DFT results

Q: What does r2SCAN+rVV10 give for PdWS2 (space group P63mc)?
A: The unit cell volume (Z = 2) is 126.8 Å³.

Q: What does GGA-PBEsol give for MnCo4Te6 (space group R-3) (remark: not the ground state)?
A: The unit cell volume (hexagonal axes) is 612.7 Å³ and the number of formula units Z is 3.

Q: What does PET-MAD-S 1.6 (machine-learned potential) give for In3BiSe (space group P21/m)?
A: The unit cell volume is 311.6 Å³, the number of formula units Z is 2 and the volume per atom is 31.16 Å³.

Task: estimate the PET-OMat-S (machine-learned potential) result for NiAu3 (space group P63/mmc).
Answer: conventional cell volume 129.7 Å³ and number of atoms in the cell 8

Task: estimate the HSE06+D3 result for C8H8O2Te2 (space group P-1).
Answer: unit-cell volume 247.7 Å³, number of formula units Z 1 and volume per atom 12.38 Å³

Q: What does GGA-PBEsol give for MgNiFe4O8 (space group R3m) (remark: not the ground state; doubtful: the cell isn't fully relaxed)?
A: The cell volume (hexagonal axes, Z = 3) is 399.9 Å³ and the volume per atom is 9.522 Å³.

Task: estimate the r²SCAN result for KIO3 (space group R3c).
Answer: volume of the unit cell (hexagonal axes, Z = 6) 533.1 Å³

Task: estimate the r²SCAN result for NbCo2Al (space group P4/mmm).
Answer: unit cell volume (Z = 1) 50.20 Å³ and volume per atom 12.55 Å³